Simulation summary

formula & symmetry & theory & result & lab value \\
\hline
ordered K₀.₂₅Na₀.₇₅AlSiO₄ & P2₁ & HSE06 hybrid DFT & bulk modulus in HSE06 49 GPa; shear modulus in HSE06 43 GPa; Young's modulus in HSE06 100 GPa & K0.25Na0.75AlSiO4 (nepheline, hexagonal, P63): bulk modulus 49.3 GPa (298 K, adiabatic, Hill average of single-crystal stiffnesses, ultrasonic pulse); K0.25Na0.75AlSiO4 (nepheline, P63): shear modulus 30.7 GPa (298 K) \\
ordered Hg₀.₅Cd₀.₅Te & R3m & HSE06+D3 & bulk modulus in HSE06 47 GPa; shear modulus in HSE06 15 GPa; Young's modulus in HSE06 40 GPa; mean sound speed 1.63 km/s; shear modulus of the softest plane and direction 8.1 GPa & - \\
YTiNbMo₂O₁₂ & Cm & HSE06+D3 & bulk modulus in HSE06 63 GPa; shear modulus in HSE06 40 GPa; Young's modulus in HSE06 99 GPa & - \\